Computed values

Calculations on HoTl(110) grown on Bi2Ru2O7(110) with r2SCAN+rVV10 yield a work of separation of 3.70 J/m², a shortest distance across of 2.01 Å and a contact potential of -0.525 eV.

Calculations on hexagonal Co(0001) grown on AgYTe2(101) with r2SCAN+rVV10 (remark: this method failed a lab check: work of separation) yield a work of separation of 1.69 J/m².

With r2SCAN+rVV10, we obtain for Immm LiC(101) on Pm-3m BaSnO3(110) a work of separation of 1.22 J/m², a shortest distance across of 1.80 Å and an interface dipole of -1.05 eV.

With r2SCAN+rVV10, we obtain for F-43m GaSb(110) on I-43d Th3P4(110) a work of separation of 1.22 J/m², a shortest distance across of 2.44 Å and an interface dipole of 0.34 eV.

With r2SCAN+rVV10, we obtain for InN(10-10) grown on ZnO(11-20) a work of separation of 1.56 J/m², a shortest distance across of 1.96 Å and an interface dipole of -0.28 eV.

Calculations on rhombohedral GeTe(11-20) grown on CuInSe2(101) with r2SCAN+rVV10 yield a work of separation of 0.502 J/m², a shortest distance across of 2.48 Å and an interface dipole of -0.364 eV.

Calculations on Fm-3m KI(100) on R-3c AlF3(01-12) with r2SCAN+rVV10 yield a work of separation of 0.47 J/m², a shortest distance across of 2.40 Å and an interface dipole of -2.30 eV.

With r2SCAN+rVV10, we obtain for Cu(100) grown on hexagonal GaN(11-20) (remark: this method failed a lab check: work of separation) a work of separation of 1.84 J/m².

Calculations on CdZnTe2(100) [zincblende (110)] grown on Cu2HgGeS4(110) with r2SCAN+rVV10 yield a work of separation of 0.74 J/m², a shortest distance across of 2.47 Å and an interface dipole of -0.56 eV.

With r2SCAN+rVV10, we obtain for Ir4Si5(001) grown on TiN(100) a work of separation of 2.01 J/m², a shortest distance across of 1.77 Å and a contact potential of 1.63 eV.

With r2SCAN+rVV10, we obtain for CaCrO4(101) grown on NaBr(100) a work of separation of 0.38 J/m², a shortest distance across of 2.33 Å and an interface dipole of -1.02 eV.

Calculations on TaB2(10-11) grown on In4Te3(010) with r2SCAN+rVV10 (remark: this method failed a lab check: work of separation) yield a work of separation of 0.51 J/m².

With r2SCAN+rVV10, we obtain for TaIr3(110) grown on KMgH3(110) (remark: this method failed a lab check: work of separation) a work of separation of 2.30 J/m².

Calculations on Cu(111) grown on Tl2PtCl6(111) with r2SCAN+rVV10 (remark: this method failed a lab check: work of separation) yield a work of separation of 1.11 J/m².

With r2SCAN+rVV10, we obtain for Cc Cu2SiS3(010) on F-43m GaSb(110) a work of separation of 0.55 J/m², a shortest distance across of 2.41 Å and an interface dipole of 0.73 eV.

With r2SCAN+rVV10, we obtain for Ta5Si3(101) grown on Pt2Ge(11-21) a work of separation of 4.03 J/m², a shortest distance across of 2.40 Å and a contact potential of -1.38 eV.